First-principles data

1. BaCuRuAs2 [I-4m2]: SevenNet-0 (machine-learned potential) unit cell volume (Z = 2) 216.2 Å³